First-principles data

Within r2SCAN, Ca₂Cu₃Si₅ (calcium copper silicide) [No. 6] is found to have a net moment of 0.00 μB/formula unit.

Within r2SCAN+rVV10, CaZrNi₂As₂ (calcium zirconium nickel arsenide) [No. 164] is found to have a magnetic moment of 0.00 μB per formula unit.

Within r2SCAN, Na₃GaSiO₅ [No. 33] is found to have a total spin moment of 0.00 μB/formula unit.

silver bismuth disulfide [No. 166] was studied in r2SCANh, where its magnetic moment equals 0.00 μB per formula unit.

Within r2SCAN+U, CsAgNiF₆ (cesium silver nickel fluoride) [No. 74] is found to have a total magnetic moment per formula unit of 0.00 μB.

nickel monosilicide [No. 194] was studied in PBE, where its net magnetic moment per formula unit equals 0.00 μB.

Within r2SCAN, AgCdInS3 [I-42d] is found to have a magnetic moment of 0.00 μB per formula unit.

hexagonal Laves phase SmOs₂ was studied in PBEsol (remark: another spin order may be lower), where its total magnetic moment per formula unit equals 5.14 μB.